Computed values

Crystal & Symmetry & Theory & Result \\
\hline
ScCrVSe4 & Cm & r²SCAN & unit cell volume (Z = 2) 293.6 Å³ \\
K3Bi2V3O12 (potassium bismuth vanadium oxide) & C2/c, monoclinic & r²SCAN & unit-cell volume 1264 Å³; number of atoms in the cell 80; volume per atom 15.80 Å³ \\
LaY2C3O9F3 & Amm2, orthorhombic & r²SCAN & unit cell volume 409.4 Å³; number of atoms in the cell 36 \\
K5CuP2 (potassium copper phosphide) & R-3m, rhombohedral & HSE06 & cell volume V (hexagonal axes, 24 atoms) 704.8 Å³; volume per atom 29.37 Å³ \\
NbPS & Immm, orthorhombic & GGA-PBE & volume of the unit cell (Z = 4) 196.4 Å³ \\
BaSrHfSnO6 & Pmmm, orthorhombic & r²SCAN & unit cell volume 139.9 Å³; number of formula units Z 1; volume per atom 13.99 Å³ \\
intermetallic Ag7Al & Fm-3m, cubic & HISS & unit cell volume 553.5 Å³; number of atoms in the cell 32 \\
intermetallic RuCoCu2Al6 & P3m1, trigonal & HSE12 & unit cell volume (10 atoms) 144.6 Å³ \\
intermetallic Mo2RuIr5Al4 & I4/mmm, tetragonal & PET-OMAD-S (machine-learned potential) & volume of the unit cell 328.6 Å³; number of formula units Z 2 \\
rock-salt BaS & Fm-3m, cubic & vdW-DF-cx & unit cell volume (8 atoms) 255.2 Å³ \\
Zr3Ru4Ga & C2/m & GGA-PBEsol & volume of the conventional unit cell 255.9 Å³; number of formula units Z 2; volume per atom 15.99 Å³ \\
intermetallic V2Al & I4/mmm, tetragonal & PET-OMat-S (machine-learned potential) & cell volume 85.78 Å³; number of atoms in the cell 6; volume per atom 14.30 Å³ \\
LaRh2Ge2 (lanthanum rhodium germanide) & I4/mmm, tetragonal & r²SCAN & cell volume V (10 atoms) 186.9 Å³ \\
Ga3Al2P2Sb3 & R3m & HSE06 & cell volume (hexagonal axes) 760.8 Å³; number of formula units Z 3 \\
CdAs2O6 & P-31m, trigonal & GGA-PBEsol & cell volume V (Z = 1) 101.6 Å³ \\
HgCu7 & Fm-3m & OFR2 & unit cell volume 401.0 Å³; number of formula units Z 4 \\
RuMoF6 & R-3 & r²SCAN+rVV10 & volume of the unit cell (hexagonal axes) 302.4 Å³; number of atoms in the cell 24; volume per atom 12.60 Å³ \\
intermetallic Pd2Zn3 & R-3m, rhombohedral & HISS & cell volume V (hexagonal axes, Z = 3) 213.9 Å³ \\
Hf4GaSi (hafnium gallium silicide) & I422, tetragonal & SevenNet-0 (machine-learned potential) & cell volume 231.6 Å³; number of atoms in the cell 12; volume per atom 19.30 Å³ \\
cubic perovskite SrCoO3 & Pm-3m, cubic & r²SCAN & volume of the unit cell 55.00 Å³; number of atoms in the cell 5 \\
LuSi (lutetium silicide) & P2_1/m, monoclinic & GGA-PBEsol & volume of the unit cell 77.41 Å³; number of atoms in the cell 4 \\
NiTiTe2 (nickel titanium telluride) & P3m1, trigonal & r²SCAN+rVV10 & unit cell volume (4 atoms) 94.56 Å³ \\
Pb2LuSbO6 & C2, monoclinic & r²SCAN+rVV10 & unit cell volume 279.2 Å³; number of formula units Z 2 \\
intermetallic ScHfMo4 & F-43m, cubic & r²SCAN+SOC & conventional cell volume 431.0 Å³; number of formula units Z 4 \\
Hg2Zn3S4Se & R3m, rhombohedral & GGA-PBEsol & conventional cell volume (hexagonal axes, 30 atoms) 665.5 Å³ \\
beta-HgS & - & vdW-DF-cx & unit-cell volume (8 atoms) 208.6 Å³ \\
intermetallic Nb2WMo6 & C2/m, monoclinic & MACE-MPA-0 (machine-learned potential) & volume of the conventional unit cell (18 atoms) 292.3 Å³ \\
Na2Ta2O5F2 & Cm & r²SCAN & unit cell volume (Z = 4) 576.4 Å³ \\
Zr3Pt2NiGe3 (zirconium platinum nickel germanide) & P3m1, trigonal & HSE06 & unit cell volume 166.7 Å³; number of atoms in the cell 9 \\
SmAuGa3 & I-4m2 & GGA-PBE & unit cell volume 206.3 Å³; number of formula units Z 2 \\
intermetallic Mo2PtCo & P3m1, trigonal & r²SCAN & cell volume (Z = 1) 58.23 Å³ \\
Ni3Ga2Sb4 (nickel gallium antimonide) & P2_1/m, monoclinic & r²SCAN+rVV10 & unit cell volume (Z = 8) 1340 Å³ \\